DFT results

Ir2InO6 (P-31m) by SevenNet-l3i5 (machine-learned potential) → lowest q = 0 optical phonon frequency ν_opt (minus sign if imaginary) 115.2 cm^-1
HfSn2 (Cmcm, #63), under biaxial strain of -1.5% in the (001) plane by DFT-HSE06 → lowest q = 0 optical phonon frequency ν_opt (minus sign if imaginary) 63.61 cm^-1
AlGe2Sb (I-42d, #122), under biaxial strain of +0.8% in the (001) plane by DFT-r2SCAN → lowest q = 0 optical phonon frequency ν_opt (minus sign if imaginary) 68.42 cm^-1
RbAuF6 (R-3m, #166) by DFT-r2SCAN → lowest q = 0 optical phonon frequency ν_opt (minus sign if imaginary) -46.55 cm^-1, average high-frequency dielectric constant 2.378, n_avg (long-wavelength limit, mean over directions) 1.542, birefringence Δn (ne − no) 0.039